First-principles data

Compound; Space group; System; experimental value; Method; Result
rhombohedral Lu₄O₅F₂; R3̄m, #166; -; -; HSE06; "calculated minimum vertical gap between the valence and conduction bands 6.06 eV; density ρ 9.77 g/cc"
hexagonal RuMo₃N₄; P6̄m2, #187; -; -; MACE-MPA-0 (machine-learned potential); bulk modulus B_0 352 GPa
cubic Li₂HgBi; Fm3̄m, #225; -; -; r²SCAN+rVV10; "fraction of incident solar radiation absorbed by a flat surface 30 %; −ε′/ε″ (800 nm) 0.37; ratio of the second-largest to the largest principal plasma energy 1"
orthorhombic CaCo₄O₅; Cmc2₁, #36; -; -; r²SCAN+U; magnetization M 0.00 μ_B/atom
defect chalcopyrite CdGa₂Se₄; -; -; density = 5.32 g/cm³ (defect chalcopyrite); r²SCAN+rVV10; "density ρ 5.28 g/cc; decomposition energy ΔE_d (compound minus competing phases) -18 meV atom⁻¹; energy of cohesion 3.33 eV/atom"
NaLi2Mg2H7; I4/mmm; -; -; r2SCAN; "elastic shear modulus 31 GPa; Young's modulus E 74 GPa"
trigonal VMnCo₃Al; P3m1, #156; -; -; r2SCAN; "density ρ 7.32 g/cc; energy of cohesion 4.63 eV/atom"
RbTlO2; R-3m; -; -; PBE; bulk modulus B_0 69 GPa
In2Te5; Cmc21; sheet, 1 layer; -; PET-OMat-S+D3(BJ) (machine-learned potential); cleavage energy E_cl 0.35 J/m^2
monoclinic Hg₃O₂I; C2/m, #12; -; -; HSE06; calculated band gap E_g 1.73 eV
InO(OH); Pmn21; -; -; r2SCAN; "max. k_t² 5.5 %; d_33,max 4.9 pC/N; piezoelectric coefficient e_33 along the direction of its maximum 1.09 C/m2; max. clamped-film piezoelectric constant e31,f 0.55 C/m2; maximum piezoelectric voltage constant g_33 50.9 mV m/N; max. harvester FoM e31,f²/ε 3.8 GPa"
rhombohedral PrCoO₃; R3̄c, #167; -; -; PBEsol, harmonic; "lowest non-acoustic phonon frequency at Γ using the PBEsol functional (negative values denote imaginary modes) 99 cm-1; PBEsol maximum zone-center phonon frequency without the nonanalytic term 632 cm-1; PBEsol-calculated frequency of the lowest-lying cell-doubling phonon (negative for an unstable mode) 83 cm-1; largest imaginary phonon frequency from PBEsol (shown as negative, 0 if none) 0 cm-1; maximum lattice vibrational frequency at the PBEsol level 632 cm-1; PBEsol mean phonon frequency ⟨ω⟩ 325 cm-1"
tetragonal LaCe₃O₄Cl₄; P4mm, #99; -; -; r²SCAN+D3; "density ρ 5.58 g/cc; decomposition energy ΔE_d (compound minus competing phases) 15 meV atom⁻¹"
Hg2InNbS2; P-6m2; -; -; r²SCAN+rVV10; enthalpy of formation -0.64 eV/atom
orthorhombic Ca₃In₂As₄; Pnnm, #58; -; -; r²SCAN+rVV10; magnetization M 0.00 μ_B/atom
tetragonal VWN; P4/nmm, #129; on the lattice of ZrWN; -; r2SCAN; density of states N(E) averaged over approximately E_F ± 0.2 eV 0.393 states/eV per atom
rhombohedral CaGe(BO₃)₂; R3̄, #148; -; -; derived from r²SCAN and from AFQMC on cohesion (with the RPA's size correction); cohesive energy density (CED) by auxiliary-field QMC 0.608 eV/Å³
vacancy-ordered double perovskite K₂PtBr₆; -; -; -; PBE; magnetization M 0.00 μ_B/atom
tetragonal BaMoN₂; P4/nmm, #129; -; -; r2SCAN; "site magnetic moment (max.) 0.48 μB; magnetization 0.23 T; abs((N_↑ − N_↓)/(N_↑ + N_↓)) at E_F 7 %; energy of the lowest non-ferromagnetic order relative to the ferromagnetic state 5 meV per magnetic atom"
triclinic VReO₆; P1, #1; -; -; r²SCAN+rVV10; magnetization M 0.00 μ_B/atom
RbSnI3; Pnma; -; -; r2SCAN; magnetization M 0.00 μ_B/atom
orthorhombic VTc₃Ru₂Rh₂; Pmm2, #25; -; -; r2SCAN; "density ρ 11.38 g/cc; decomposition energy ΔE_d (compound minus competing phases) 77 meV atom⁻¹; energy of cohesion 6.02 eV/atom; electronic DOS g(E_F) 0.96 per eV per atom"
CsCl-type RuSi; Pm3̄m, #221; compare: structure; -; BEEF-vdW against the same structure; BEEF-vdW energy difference, this structure minus the lower one in its trial report -1 meV atom⁻¹
TiPtSi; F-43m; -; -; PBEsol; "wavenumber of the lowest-lying optical phonon at the Brillouin zone centre (negative if imaginary) 258.2 cm-1; orientation-averaged phonon thermal conductivity at room temperature 31.08 W m⁻¹ K⁻¹; lattice thermal conductivity (κ_xx + κ_yy + κ_zz)/3 at room temperature with one isotope per element 32.53 W m⁻¹ K⁻¹"
cubic diamond (C); -; +1.6% uniaxial strain along [001], other dimensions held; -; MEAM (force field); "E_strain 2.836 meV atom⁻¹; uniaxial stress (tension positive) 10.02 GPa"
InTiS2; R-3m; -; -; r²SCAN+rVV10, from the optical spectrum; free-carrier plasma frequency ω_p 4.57 eV
hexagonal CaGaAlAs₂; P6₃mc, #186; -; -; r²SCAN+rVV10; cell volume per atom 22.8 Å^3/atom
tetragonal Ru₂AlSi; P4/mmm, #123; 1 + 1 superlattice; -; PBEsol; "Voigt–Reuss–Hill shear modulus 129.5 GPa; E_VRH 331.1 GPa; free-carrier plasma energy averaged over all directions 6.552 eV; Drude plasma frequency for light polarized in the basal plane 6.692 eV; Drude ħω_p (c-axis component) 6.264 eV; (ρλ)_avg over directions 9.168 10⁻¹⁶ Ω m²"
orthorhombic LiGaAl; Cmmm, #65; wavelength: 250, thickness: 10; -; PBEsol; "minimum plasma frequency over polarization directions 7.44 eV; ratio of the second-largest to the largest principal plasma energy 0.97; optical reflectivity at a wavelength of 250 nm 79 %; −ε′/ε″ (250 nm) 2.57; L* colour parameter 90; CIE a* -1"
tetragonal HfO₂; P4/nmm, #129; -; HfO2 (monoclinic, P21/c): formation enthalpy = -1113 kJ/mol, or -3.845 eV/atom (298 K); optB86b-vdW; enthalpy of formation -3.50 eV/atom
MoReS4; Pmmn; sheet, 1 layer; -; rev-vdW-DF2; cleavage energy E_cl 0.54 J/m^2
cubic PaHfRh₂; Fm3̄m, #225; -; -; r2SCAN; "density ρ 13.52 g/cc; energy of cohesion 6.51 eV/atom; electronic DOS g(E_F) 1.528 per eV per atom"